Calculated properties

KGaSiO4 (space group P31c) by r2SCAN => unit cell volume 206.9 Å³, number of formula units Z 2, volume per atom 14.78 Å³
Mo1 N1 Sc2 (space group #129) by r2SCAN => unit cell volume 121.2 Å³, number of atoms in the cell 8, volume per atom 15.15 Å³
IrO2 (space group Pa-3) by LDA => unit cell volume 113.0 Å³, number of atoms in the cell 12, volume per atom 9.413 Å³
Ba24 Ge7 O40 Si1 (space group #119) by r2SCANh => unit cell volume 2468 Å³, number of atoms in the cell 144
N3 Ta1 V2 (space group #187) by MACE-MPA-0 (machine-learned potential) => unit cell volume (6 atoms) 57.19 Å³
K2Na2SnO4 (space group C2/m) by HSE06 => unit cell volume (Z = 2) 287.1 Å³
Br2 Cl1 Cs1 Sr1 (space group #63) by r2SCAN+rVV10 => unit cell volume 734.0 Å³, number of formula units Z 4
Al1 In1 Rb2 Se4 (space group #121) by PBEsol => unit cell volume (16 atoms) 456.8 Å³
C1 Zr3 (space group #71) by r2SCAN => unit cell volume 154.6 Å³, number of atoms in the cell 8
B1 Rh6 Sc2 (space group #225) by r2SCAN-L => unit cell volume (36 atoms) 514.8 Å³
Bi1 Mg2 O6 Y1 (space group #146) by PBEsol => unit cell volume (hexagonal axes, Z = 3) 365.5 Å³
antiperovskite Lu$_3$AlC by SevenNet-l3i5 (machine-learned potential) => unit cell volume (Z = 1) 107.1 Å³
C2 Nb1 Ti3 (space group #6) by r2SCAN+SOC => unit cell volume (6 atoms) 80.53 Å³, volume per atom 13.42 Å³
TiSi2C3 (space group I-4m2) by PBEsol => unit cell volume (12 atoms) 134.2 Å³
Br6 Na4 Ra1 (space group #63) by r2SCAN+rVV10 => unit cell volume (44 atoms) 1272 Å³, volume per atom 28.92 Å³
Al4 Ba1 Se7 (space group #7) by r2SCAN0 => unit cell volume (24 atoms) 637.4 Å³
Au1 Mg2 Rh1 (space group #123) by PET-OMAD-S (machine-learned potential) => unit cell volume 62.59 Å³, number of atoms in the cell 4
Ge2 Rh2 Sr1 (space group #139) by BLYP => unit cell volume (10 atoms) 208.6 Å³
Al1 Mo2 V2 (space group #12) by r2SCAN => unit cell volume 145.8 Å³, number of formula units Z 2
Ge1 Hf2 O8 Ti1 (space group #115) by PBEsol => unit cell volume (Z = 1) 123.9 Å³
Co1 Cu2 (space group #139) by PBEsol => unit cell volume 66.23 Å³, number of atoms in the cell 6
Ba3 Fe1 N4 Ti1 (space group #64) by r2SCAN => unit cell volume 1427 Å³, number of formula units Z 8
Co3 Ni1 Sn3 Zr3 (space group #156) by r2SCAN => unit cell volume 175.7 Å³, number of formula units Z 1
V3CoIr2 (space group C2/m) by PBEsol => unit cell volume 153.3 Å³, number of atoms in the cell 12
Hg4 S4 Sn1 Te1 (space group #160) by PBEsol => unit cell volume (hexagonal axes) 667.6 Å³, number of formula units Z 3
Sc4Sb3AsSe8Te4 (space group R3m) by PBE+D3(BJ) => unit cell volume (hexagonal axes, Z = 3) 1543 Å³, volume per atom 25.72 Å³
O6 Sr1 Zr3 (space group #123) by PBEsol => unit cell volume 137.0 Å³, number of formula units Z 1
tetragonal TlSe (space group #140) by MS2 => unit cell volume 453.3 Å³, number of formula units Z 8
Ca1 Cu2 Ge1 Se4 (space group #121) by r2SCAN => unit cell volume (16 atoms) 383.4 Å³
KSi (space group P-43n) by r2SCAN => unit cell volume 2010 Å³, number of formula units Z 32
Be4 Cd1 Te5 (space group #82) by r2SCAN+rVV10 => unit cell volume (20 atoms) 489.0 Å³
Ba2 Ca1 F8 (space group #12) by r2SCAN => unit cell volume 361.2 Å³, number of atoms in the cell 22